With r2SCAN+SOC, we obtain for Zr3Ge3Ta2C2 (space group Fmmm) (remark: doubtful: the cell and its end members may not have kept one structure) an alloy formation enthalpy from the Pm-3m parent compounds Zr3TaC and Ge3TaC of -130.1 meV per atom.